r²SCAN+SOC gives ZnInGaTeSe3 [P1] an intrinsic carrier concentration at 900 K of 3.3e+15 cm^-3.